Crystal, Symmetry, Functional, "Absorption cross section per particle volume (C_abs/V) for a small sphere immersed in water, 400 to 700 nm [μm²/μm³]", "Absorption cross section per particle volume (C_abs/V) for a small sphere immersed in water, 700 to 1350 nm [μm²/μm³]"
monoclinic CuAgAu, No. 11, r²SCAN, 29, 2.0
trigonal Sc₃ZrC₂Te₂, No. 156, r²SCAN, 12, 6.3
tetragonal ZrRh₄Zn₂Ga, No. 123, r²SCAN, 11, 4.9
hexagonal HfTaAlC, No. 187, r²SCAN, 14, 5.2